Calculated properties

r²SCAN run on Zr2InC MAX phase (P63/mmc) finished: total spin moment = 0.00 μB per formula unit
r2SCAN0 run on post-perovskite CaIrO₃ (remark: in its own antiferromagnetic order) finished: total spin moment per formula unit = 0.00 μB